First-principles data

Crystal & Symmetry & Theory & Result \\
\hline
AuGaO$_2$ & P6$_3$/mmc & PET-OMAD-S (machine-learned potential) & lowest Γ-point phonon frequency excluding acoustic modes (imaginary reported as negative) 52.19 cm^-1; mean linear expansion coefficient α at 300 K 8.061 ×10⁻⁶ K⁻¹; linear thermal expansion coefficient perpendicular to the c axis at 300 K 9.424 ×10⁻⁶ K⁻¹; linear thermal expansivity along c at 300 K 5.337 ×10⁻⁶ K⁻¹; Grüneisen coefficient at a temperature of 300 K 1.397; C$_p$ at 300 K 80.88 J/(mol K) \\
molybdenum phosphide (MoP) & P$\bar{6}$m2 & PBEsol, quasi-harmonic to first order, at constant pressure & PBEsol specific heat at constant pressure at 300 K 42.8 J/(mol K) \\